| Crystal | Symmetry | System | Method | Remark | Result | observed |
|---|---|---|---|---|---|---|
| tetragonal CHN | I4mm | at 4.5 GPa | rVV10 | - | lowest optical phonon at the zone centre (negative if imaginary) 298.7 cm⁻¹ | - |
| Cs2K2TeO5 | P42/mnm | - | DFT-r2SCAN | - | calculated band gap 2.9 eV | - |
| L21 MnPd2In | - | - | DFT-HSE06 | - | volume 17 Å³/atom | - |
| columbite-type ZnV2O6 | - | aluminum substituting for zinc (Al_Zn), growth conditions most conducive to defect formation | r2SCAN with HSE06 band edges | further charges may be stable | formation energy with Fermi level at valence band top (charge +1) -2.18 eV | - |
| Ba5Bi2O10 | Cc | - | DFT-r2SCAN | - | electrons per atom (filled shells, Ba 5p) 5.9; band centre from the valence band top (filled shells, Ba 5p) -11.00 eV; electrons per atom (filled shells, Bi 6s) 1.0; band centre from the valence band top (filled shells, Bi 6s) -8.68 eV; electrons per atom (filled shells, Bi 6p) 1.1; band centre from the valence band top (filled shells, Bi 6p) -3.94 eV | - |
| Ag2AsF8 | C2/m | in the unit cell of Ag2SbF8 | rev-vdW-DF2 | - | mean distance to the nearest neighbour 1.945 Å; mean distance from the As site to its 6 nearest neighbours 1.778 Å | - |
| Cs2VCl6 | I4/mmm | - | r2SCAN+U+rVV10 | - | mean spins with what they induce (V) 1 μB | - |
| Sr3Cu2Zn2As4 | P-3m1 | - | DFT-r2SCAN | - | bulk modulus 63 GPa | - |
| Ti2TaFe3 | P4/mmm | - | DFT-r2SCAN | - | mean Bader basin volume (Ti) 9.9 Å³; mean Bader basin volume (Ta) 14.3 Å³; mean Bader basin volume (Fe) 15.7 Å³ | - |
| VMnC | Pna21 | double counting: fixed, bands: pbesol, kelvin: 600 | PBEsol+DMFT at 600 K with a fixed double counting, paramagnetic | - | paramagnet's gap by DMFT 0.0 eV; mass enhancement by DMFT 2.11; electronic heat capacity coefficient γ by DMFT, per formula unit 14.5 mJ/(mol K²); paramagnet's largest lasting local moment along one axis by DMFT 1.10 μB; largest instantaneous local moment along one axis by DMFT 2.28 μB | - |
| wurtzite-derived Mg2SbN3 | Cmc21 | - | DFT-r2SCAN | - | mean phonon frequency (Mg) 323 cm-1; mean phonon frequency (Sb) 208 cm-1; mean phonon frequency (N) 525 cm-1 | - |
| amorphous Ga2O3 | - | chlorine interstitial defect (Cl_i), arithmetic mean over sites | DFT-r2SCAN | the same calculation in HSE06 failed its lab check; a learned potential made the glass | transition level above valence band (+1/0) 0.97 eV; transition level above valence band (0/-1) 0.50 eV; transition level above valence band (+1/-1) 0.74 eV | - |
| HoCo2B2 | I4/mmm | - | DFT-r2SCAN | - | elastic constant (C11) 364 GPa; elastic constant (C12) 108 GPa; elastic constant (C13) 79.4 GPa; elastic constant (C33) 212 GPa; elastic constant (C44) 108 GPa; elastic constant (C66) 169 GPa | - |
| Ca2RhAuN | P4/mmm | - | DFT-r2SCAN | - | states at Fermi level with spin-orbit coupling 0.35 per eV per atom | - |
| (0001) ZnSi2S surface | R3m | - | r2SCAN+rVV10 | - | surface energy 1.1 J/m2 | - |
| ZnMnScS4 | Imma | - | DFT-HSE06 | - | calculated gap of one spin 1.74 eV | - |
| Li2BaMg2Si2 | R-3m | - | HSE06+SOC | - | undoped Seebeck coefficient with scattering by density of states (300 K) -25 μV/K; undoped Seebeck coefficient with scattering by density of states (600 K) -17 μV/K; undoped Seebeck coefficient with scattering by density of states (900 K) -17 μV/K | - |
| Mn2GeO4 | I-42d | - | DFT-HSE06 | - | calculated least direct gap 3.37 eV; calculated band gap with spin-orbit coupling 3.26 eV; density 4.43 g/cm³; energy above competing phases -22 meV/atom | Mn2GeO4 (high-pressure form, orthorhombic, Pbam): density = 5.69 g/cm³ (X-ray density, X-ray diffraction) |
| Y4Rh3In | P4/mmm | - | DFT-r2SCAN | - | mean Bader basin volume (Y) 15.4 Å³; mean Bader basin volume (Rh) 27.6 Å³; mean Bader basin volume (In) 28.2 Å³ | - |
| (1 0 0) Rb3MnH5 surface | I4/mcm | terminated by Rb over 2 H, from the bulk band edges | DFT-r2SCAN | - | surface ionization energy 2.3 eV | - |
| Sr3LaMn2Ti2O12 | R-3m | - | r2SCAN+U | - | distance to the next valence band of its spin 0.98 eV | - |
| RbPdI2Br6 | P1 | - | r2SCAN+rVV10 | - | electron density of states mass 2.7 m_e; effective density of conduction states at 300 K 1.1e+20 per cm³; distance to the next conduction band of its spin 0.25 eV; hole mass 2.8 m_e; hole density of states mass 4.1 m_e; effective density of valence states at 300 K 2.1e+20 per cm³ | - |
| CdAl4Sb4Te | R3m | - | DFT-PBEsol | - | volume 30 Å³/atom | - |
| Cu2CdB2O6 | P21/c | - | DFT-r2SCAN | - | nearest neighbours (B–O) 1.33 Å; nearest neighbours (Cu–O) 1.84 Å; nearest neighbours (Cd–O) 2.24 Å | - |
| BaAgPuO5 | C2/c | - | DFT-HSE06 | - | calculated band gap 2.2 eV | - |
| Sr2IrZn | R3m | - | DFT-r2SCAN | doubtful | mean Fermi velocity 4.134 10⁵ m/s | - |
| ordered Hg0.5Cd0.5BeTe2 | I-4 | - | r2SCAN+rVV10 | - | formation energy -0.4 eV/atom | - |
| ordered MgSi0.75Ge0.25N2 | P1 | +1.2% uniaxial strain parallel to [010] | DFT-r2SCAN | - | energy relative to the unstrained cell 1.218 meV/atom; uniaxial stress, positive in tension 3.012 GPa | - |
| TaB2 on a CdS(10-10) substrate | - | - | r2SCAN with HSE06 band edges | this method failed a lab check: a barrier's change between two contacts on one III–V crystal; this method failed a lab check: a barrier's change between two nitrides or other such compounds on Si or Ge | electron barrier -0.17 eV; hole barrier 2.34 eV | - |
| ScMg2Cu3 | P4/mmm | - | DFT-r2SCAN | - | plasma frequency 5.85 eV; rms Fermi velocity 6.99 ×10⁵ m/s; resistivity times mean free path 10.8 ×10⁻¹⁶ Ω m²; lowest plasma frequency 5.47 eV; highest plasma frequency 6.02 eV; resistivity times mean free path along best axis 10.5 ×10⁻¹⁶ Ω m² | - |
| ScGa2 | I41/amd | - | DFT-r2SCAN | - | absorption of a small sphere in water (400 to 700 nm) 12 μm²/μm³; absorption of a small sphere in water (700 to 1350 nm) 4.6 μm²/μm³ | - |
| Sr2CuGe | R3m | - | MACE-MPA-0 (machine-learned potential) | - | formation energy -0.4 eV/atom | - |